DFT (PBE) run on fluorite-type SrF2 finished: volume of the conventional unit cell = 200.8 Å³, number of formula units Z = 4, volume per atom = 16.74 Å³
EAM (force field) run on fcc Cu finished: unit cell volume = 47.24 Å³, number of atoms in the cell = 4
DFT (PBEsol) run on NbPd3Zn2 in P4/mmm finished: cell volume = 86.22 Å³, number of formula units Z = 1, volume per atom = 14.37 Å³
HSE06 hybrid DFT run on La8Ga2Ti2O19 in Pm, monoclinic finished: volume of the conventional unit cell = 492.3 Å³, number of formula units Z = 1
r2SCAN+rVV10 run on TlTaO3 in R3m, rhombohedral finished: unit cell volume (hexagonal axes) = 198.9 Å³, number of formula units Z = 3
r2SCAN+rVV10 run on FrPbCO3F in P-6m2 finished: unit-cell volume (Z = 1) = 127.2 Å³
r2SCAN+rVV10 run on Tl2CaSnS3 in R3m, rhombohedral finished: cell volume V (hexagonal axes) = 556.5 Å³, number of formula units Z = 3
HISS run on SrMgAu2Zn2 in P-3m1, trigonal finished: unit cell volume (6 atoms) = 129.2 Å³, volume per atom = 21.54 Å³
r2SCAN meta-GGA run on Cu2InAlSe2S2 in P1 finished: unit-cell volume = 170.6 Å³, number of formula units Z = 1
r2SCAN meta-GGA run on EuUO4 in Cmmm, orthorhombic finished: cell volume V (12 atoms) = 187.0 Å³
rev-vdW-DF2 run on SrBi2S4 in Cmcm, orthorhombic finished: conventional cell volume = 734.0 Å³, number of atoms in the cell = 28
rev-vdW-DF2 run on As2Se3 in Pnma, orthorhombic finished: unit cell volume (20 atoms) = 486.2 Å³
r2SCAN meta-GGA run on Ag2HgSF2 in Cmcm, orthorhombic finished: volume of the unit cell = 457.0 Å³, number of atoms in the cell = 24, volume per atom = 19.04 Å³
MACE-MPA-0 (machine-learned potential) run on Ti3Ru5Al4 in Pmm2 finished: unit cell volume = 171.3 Å³, number of formula units Z = 1
DFT-LDA run on BaPtIrSi2 in I-4m2, tetragonal finished: unit-cell volume (10 atoms) = 195.9 Å³
rigid-ion Morse (force field) run on Ti2SiO6 in C2, monoclinic finished: volume of the unit cell = 298.6 Å³, number of atoms in the cell = 18